Calculated properties

crystal & symmetry & functional & remark & result \\
\hline
Ba$_{2}$N (dibarium nitride) & P$\bar{3}$m1, trigonal & r2SCAN+rVV10 & - & unit cell volume (3 atoms) 103.7 Å³; volume per atom 34.57 Å³ \\
SnGeTe2 & Cm & MACE-MPA-0 (machine-learned potential) & - & unit cell volume 246.9 Å³; number of formula units Z 2 \\
Li$_{2}$BeCo$_{2}$F$_{8}$ (lithium beryllium cobalt fluoride) & I2$_{1}$2$_{1}$2$_{1}$, orthorhombic & r2SCAN+U & - & unit cell volume 591.2 Å³; number of atoms in the cell 52 \\
Fe$_{4}$AlSi$_{3}$ (iron aluminum silicide) & P4/mmm, tetragonal & GGA-PBEsol & - & unit cell volume (8 atoms) 83.12 Å³ \\
intermetallic Au$_{2}$NiSn & P4/nmm, tetragonal & HSE12 & doubtful: it relaxed to a cell whose proportions differ from the given one's by over 8% & unit cell volume (Z = 2) 131.9 Å³ \\
A15 V$_{3}$Pt & Pm$\bar{3}$n, cubic & r²SCAN & - & unit cell volume 109.4 Å³; number of formula units Z 2 \\
La$_{2}$TiMnO$_{6}$ (lanthanum titanium manganese oxide) & Fm$\bar{3}$m, cubic & PET-OMat-S (machine-learned potential) & - & unit cell volume 505.9 Å³; number of formula units Z 4 \\
MgIn$_{2}$S$_{4}$ (magnesium thioindate) & Imma, orthorhombic & vdW-DF2 & - & unit cell volume (28 atoms) 678.7 Å³ \\
PbZnS$_{2}$ (lead zinc sulfide) & P3m1, trigonal & PET-OMat-S (machine-learned potential) & - & unit cell volume 108.2 Å³; number of atoms in the cell 4; volume per atom 27.06 Å³ \\
Al$_{4}$SnGeSi$_{2}$O$_{14}$ & Cm, monoclinic & r²SCAN & - & unit cell volume 473.6 Å³; number of atoms in the cell 44 \\
Sn3Ge5 & Amm2 & GFN1-xTB (tight binding) & - & unit cell volume 420.5 Å³; number of formula units Z 2; volume per atom 26.28 Å³ \\
Sn$_{2}$TaS$_{2}$ (tin tantalum sulfide) & R3m, rhombohedral & GGA-PBE & - & unit cell volume (hexagonal axes) 341.7 Å³; number of formula units Z 3 \\
Hg$_{5}$TeSe$_{4}$ & P3m1, trigonal & r2SCAN+rVV10 & - & unit cell volume 602.8 Å³; number of formula units Z 2 \\
YScAlN$_{3}$ (yttrium scandium aluminum nitride) & Cm, monoclinic & r²SCAN & - & unit cell volume 275.2 Å³; number of formula units Z 4 \\
ZnMn$_{3}$O$_{4}$ (zinc manganese oxide) & P3m1, trigonal & r2SCAN+U & - & unit cell volume 103.4 Å³; number of atoms in the cell 8 \\
Cu$_{2}$O (dicopper oxide) & Pn$\bar{3}$m, cubic & HSE & - & unit cell volume (Z = 2) 78.48 Å³ \\